{"formula": "amorphous Si0.62Al0.2B0.12P0.06O1.87", "xc": "r2SCAN+rVV10", "remark": "a learned potential made the glass; this method failed its lab check; its conductivities tend to be low", "κ at 300 K in the Allen-Feldman model [W/m·K]": 0.876, "coefficient of thermal diffusivity at 300 K [mm²/s]": 0.505}
{"formula": "Cs2MnI6", "sg": "Fm-3m", "xc": "r2SCAN meta-GGA", "average on-site plus induced spin moment μ_s per Mn [Bohr magnetons]": 3.12}
{"formula": "triclinic Hg2CdO2(SO4)", "sg": "P-1", "case": "negative charge carriers (e⁻)", "xc": "r2SCAN + spin-orbit coupling", "S at carrier concentration 1e+18 cm⁻³ and T = 900 K [μV K⁻¹]": -552, "S at carrier concentration 1e+19 cm⁻³ and T = 900 K [μV K⁻¹]": -355, "S at carrier concentration 1e+20 cm⁻³ and T = 900 K [μV K⁻¹]": -171}
{"formula": "EuBr2", "sg": "P-3m1", "xc": "r2SCAN+rVV10", "conduction-band density-of-states effective mass [m0]": 1.1, "effective density of states at the conduction band edge at 300 K [cm^-3]": 3e+19, "splitting between the lowest CB and the next like-spin CB [eV]": 1.93, "separation between the spin-up and spin-down conduction band minima [eV]": 0.59, "effective mass of holes [m0]": 21, "m*_DOS,h [m0]": 20}